formula; symmetry; case; functional; remark; result; experimental value
PuLi2F8; C2/m; -; r²SCAN; -; "E_above_hull 85 meV per atom; cohesive energy per atom 4.19 eV per atom; density 5.01 g/cm3; formation enthalpy with spin-orbit coupling -3.013 eV per atom"; -
Ni2PdMn; P4/mmm; neutral C_i, 32 atoms per supercell, pure elements as reference; r²SCAN; -; energy of formation 0.50 eV; -
Zr6Mg2CN7; Fm-3m; -; r²SCAN; -; net magnetization 0.00 μB/atom; -
TiZr2C3; P-3m1; -; r²SCAN; -; "plasma frequency 3.41 eV; rms Fermi velocity ⟨v_F²⟩^(1/2) 6.30 ×10⁵ m/s; resistivity–mean free path product (ρλ) 28.5 ×10⁻¹⁶ Ω m²; ω_p,min 3.37 eV; highest plasma frequency ω_p in any direction 3.47 eV; resistivity–mean free path product along the best axis 26.7 ×10⁻¹⁶ Ω m²"; -
Fe3Co7; C2/m; -; r2SCAN + spin-orbit coupling; -; μ₀M_spin 2.29 T; Fe3Co7 (Im-3m): saturation magnetisation = 1.933 T (298 K)
SrCoRuO5; C2/c; (13-4) surface; r²SCAN; perhaps lowered by a distortion; surface energy γ 1.06 J m⁻²; -
MnSiF6; R-3; -; r2SCAN+U; -; "E_above_hull 0.0 meV per atom; density 3.43 g/cm3"; -
CuScSi2; Cmcm; -; r²SCAN; -; bulk elastic modulus 119 GPa; -